Simulation summary

* Li2Sr4Cd3P6 [Cmcm]: r²SCAN shifted to the HSE06 gap refractive index at 589 nm (along a) 3.35, refractive index at 589 nm (along b) 3.80, refractive index at 589 nm (along c) 3.26
* gamma-LiAlSiO4, 300 K: r2SCAN median free path (heat carriers) 53 nm, median speed (heat carriers) 3.6 km/s, median lifetime (heat carriers) 12 ps
* MgRu4Sn3 [I4/mmm]: r2SCAN colour CIELAB (L*) 75, colour CIELAB (a*) -6, colour CIELAB (b*) 6, colour CIELAB (C*) 8
* FeGa2Se3S [No. 1]: r2SCAN electron density of states mass 3.0 m_e, effective density of conduction states at 300 K 1.3e+20 per cm³, distance to the next conduction band of its spin 0.45 eV, hole mass 5.3 m_e, hole density of states mass 8.1 m_e, effective density of valence states at 300 K 5.7e+20 per cm³
* cubic calcium fluoride, Na(Ca)-v(Ca) complex: PBE0 (remark: Na_Ca–v_Ca(-3) may not be converged) binding energy (positive if they attract) (Na_Ca(-1) + v_Ca(-2) → Na_Ca–v_Ca(-3)) -1.03 eV
* CsTaN2 [I-42d]: r2SCAN mean Bader charge (Cs) 0.80 e, mean Bader charge (Ta) 2.49 e, mean Bader charge (N) -1.65 e
* LaIr2B2C [No. 139]: r2SCAN rms displacement at 298 K (C, c) 0.062 Å, rms displacement at 298 K (C, perpendicular to c) 0.079 Å
* La2FeInO6 [No. 14]: HSE06 sizes of the largest moments within atomic spheres (Fe) 4.05 μB, sizes of the largest moments within atomic spheres (O) 0.10 μB
* VMoSb4 [No. 8]: r2SCAN (remark: metallic, and in good metals electrons carry most of the heat) bulk over shear modulus 1.39, longitudinal sound speed 4.70 km/s, transverse sound speed 2.85 km/s, mean sound speed 3.15 km/s, Debye temperature 337 K, minimum lattice thermal conductivity 0.75 W/(m K)
* CaRuPtSi2 [No. 119]: MACE-MPA-0 (machine-learned potential) lowest optical phonon at the zone centre (negative if imaginary) 132.4 cm⁻¹
* PuOsB4 [No. 65], B(i)[0], periodic cell with 24 atoms: PBEsol (remark: not the ground state) largest shift of a host atom 0.666 Å
* Ge2C3 [No. 12], at the lattice parameters of Si2C3: LDA hole mass (harmonic mean over directions) 0.301 m_e
* Ba2ZnTaO6 [No. 225]: r2SCAN states at the Fermi level per eV per atom of its element (Ba 5d) 0.027, states at the Fermi level per eV per atom of its element (Zn 3d) 0.21, states at the Fermi level per eV per atom of its element (Ta 5d) 0.021, states at the Fermi level per eV per atom of its element (O 2p) 0.76
* KTaO3 [Pm-3m]: PBEsol density 7.03 g/cm³, energy above competing phases -79 meV/atom; vs observed: density 7.013 g/cm³ (perovskite type, X-ray cell volume)
* C6H4CuN6O4 [No. 12]: r²SCAN+rVV10 mean Bader basin volume (Cu) 9.8 Å³, mean Bader basin volume (C) 9.4 Å³, mean Bader basin volume (O) 16.3 Å³, mean Bader basin volume (N) 10.2 Å³, mean Bader basin volume (H) 5.8 Å³
* rhombohedral Ge4As2Te7(0001)/cubic GaAs(111)B heterojunction: r²SCAN+rVV10 with HSE06 band edges valence offset (film less substrate) -0.109 eV, conduction offset (film less substrate) -1.25 eV